Computed values

La₂RhPd in #38
functional: r²SCAN
450 nm reflectance: 50 %
550 nm reflectance: 55 %
633 nm reflectance: 55 %
650 nm reflectance: 55 %

RbLiPbI₄ in #11
functional: r2SCAN+rVV10
distance to the convex hull: 45 meV/atom
E_coh: 2.79 eV atom⁻¹
mass density: 4.88 g/cm3
formation enthalpy with spin-orbit coupling: -1.121 eV atom⁻¹

ZnMn2Se4 in Fd-3m, (100) surface, ending in 2 Se over 2 Mn
functional: r²SCAN
electron work function: 5.47 eV

chalcopyrite CuInS2 in I-42d
functional: HSE
theoretical lowest direct band-gap energy E_dir: 1.234 eV
experiment: band gap 1.5 eV (tetragonal, direct)